Calculated properties

compound  space group  system  theory  result
MgAlBiTe  R3m  -  HSE06  theoretical E_gap 0.97 eV
MnNa2H9  P-62m  -  r2SCAN shifted to the HSE06 gap  E_onset (direct absorption, α = 1/μm) 5.57 eV; theoretical energy difference ΔE (absorption onset minus band gap) 0.32 eV; E_onset (direct absorption, α = 10/μm) 5.92 eV; absorption coefficient at 589 nm from direct transitions 0.00 per μm; photovoltaic efficiency limit of a 0.5 μm film from direct optical transitions 0.0 %
HgAg3K3Cl8  R-3m  -  r2SCAN+rVV10  3p-projected electron count per Cl site in the occupied bands 5.7; centroid of the occupied Cl 3p PDOS (E_VBM = 0) -2.46 eV
InPt3Sb2  Cmcm  -  r2SCAN  small-sphere absorption in water over the 400–700 nm range 19 μm²/μm³; small-sphere absorption in water over the 700–1350 nm range 5.3 μm²/μm³
Ag3Cd2BiO6  C2/m  -3% biaxial strain in the (010) plane, other dimensions held  MACE-MPA-0 (machine-learned potential)  lowest Γ-point phonon frequency excluding acoustic modes (imaginary reported as negative) 16.26 cm⁻¹
Sc3RuPt2Ge3  Amm2  -  r2SCAN  average interband ε₂ between 800 and 2500 nm 22
Nb3AsTe3  P63/m  -  r2SCAN  temperature coefficient of resistance (TCR) at 300 K 0.36 % per K; resistivity ρ at T = 77 K 23 μΩ·cm; ρ_wire (8 nm, 300 K, best of three axes) 100 μΩ·cm; current-weighted electron mean free path at 300 K 4.0 nm; transport relaxation time τtr (Drude model, 300 K) 13 fs; κe (Wiedemann–Franz, 300 K) 5.3 W/(m·K)
RhCrAs  P-62m  -  r2SCAN  bulk modulus 161 GPa
HfHTeCl  R3m  -  r2SCAN+rVV10 shifted to the HSE06 gap  n∞ 2.87; electronic part of the relative permittivity (εel) 8.24; 589 nm refractive index 3.28; long-wavelength birefringence 0.388; birefringence at 589 nm 0.703; E_onset (direct absorption, α = 1/μm) 2.55 eV
GaIr2Fe2Ti2Ge  P-4m2  double counting: fixed, bands: pbesol, kelvin: 600  PBEsol+DMFT at 600 K with a fixed double counting, paramagnetic  PM-state E_gap (DMFT) 0.0 eV; effective mass enhancement from dynamical mean-field theory 2.10; Sommerfeld coefficient γ per formula unit from DMFT 43.5 mJ/(mol K²); largest persistent on-site moment along one axis in the paramagnetic DMFT solution 0.80 Bohr magnetons; largest instantaneous local magnetic moment along one axis from DMFT 1.82 Bohr magnetons
Sr2PoBr2  P-3m1  -  HSE06  theoretical E_gap 3.29 eV
CoFeSb4  P2/m  (110) facet, 11.2 Å thick film  PBEsol+DMFT  largest long-lived d-shell local moment in the paramagnetic state 0.870 Bohr magnetons; largest unscreened (instantaneous) d-shell local moment 1.883 Bohr magnetons; quasiparticle mass enhancement 1.609
GaK6As3  P2_1/m  -  r2SCAN+rVV10  EFG Vzz (Ga) 14.0 ×10²¹ V/m²; Ga-site field-gradient asymmetry parameter 0.20; abs(CQ) for Ga 57.9 MHz; highest NQR transition frequency for Ga 29.1 MHz
Zn2IrAl  I-4m2  -  PBEsol  lowest Γ-point phonon frequency excluding acoustic modes (imaginary reported as negative) 111.8 cm⁻¹; ρph(300 K) in the ab plane 24.21 μΩ·cm; phonon-induced electrical resistivity in the c direction at 300 K 42.28 μΩ·cm; electron-phonon mass enhancement parameter λ 0.500; electron mean free path at 300 K 5.415 nm
Bi2Pb2Te4S  P-3m1  -  r2SCAN+rVV10  elastic modulus c11 75.2 GPa; elastic modulus c12 21.1 GPa; elastic modulus c13 23.2 GPa; elastic modulus c33 41.1 GPa; elastic modulus c44 25.3 GPa; elastic modulus c14 -12.3 GPa
C14H13N3  P-1  -  r2SCAN+rVV10  2p-projected electron count per C site in the occupied bands 2.8; centroid of the occupied C 2p PDOS (E_VBM = 0) -5.22 eV; 1s-projected electron count per H site in the occupied bands 0.7; centroid of the occupied H 1s PDOS (E_VBM = 0) -5.87 eV; 2p-projected electron count per N site in the occupied bands 3.6; centroid of the occupied N 2p PDOS (E_VBM = 0) -4.65 eV